HfTiInN (P-3m1), temperature: 300, mass of: Hf, mass: 47.9 by Boltzmann equation in r2SCAN, with Hf's mass set to 47.9 (remark: without scattering by electrons; metallic, and in good metals electrons carry most of the heat; the lattice part leaves out scattering by electrons, so may be too high) -> r2SCAN lattice thermal conductivity κ_lat in the b direction at 300 K from the Boltzmann transport equation with one element's mass altered 20.36 W/(m·K), c-axis lattice thermal conductivity at 300 K from the Boltzmann transport equation in r2SCAN with the atomic mass of one element altered 7.77 W/(m·K)